Simulation summary

CrB-type tantalum monoboride (TaB)
functional: r²SCAN, harmonic
top-to-bottom frequency ratio of the lowest-lying gap in the r2SCAN phonon spectrum (set to 1 in the absence of a gap): 2.09
vibrational zero-point energy at the r²SCAN level: 70.1 meV per atom
vibrational entropy S_vib at 298 K (r2SCAN): 37.0 J/(mol K)

hexagonal LuP2Ta [P6_3/mmc, #194]
functional: r²SCAN, harmonic
top-to-bottom frequency ratio of the lowest-lying gap in the r2SCAN phonon spectrum (set to 1 in the absence of a gap): 2.04
vibrational zero-point energy at the r²SCAN level: 42.1 meV per atom
vibrational entropy S_vib at 298 K (r2SCAN): 116.0 J/(mol K)

trigonal HfNTa [P3m1, #156]
functional: r²SCAN, harmonic
top-to-bottom frequency ratio of the lowest-lying gap in the r2SCAN phonon spectrum (set to 1 in the absence of a gap): 2.29
vibrational zero-point energy at the r²SCAN level: 50.7 meV per atom
vibrational entropy S_vib at 298 K (r2SCAN): 77.7 J/(mol K)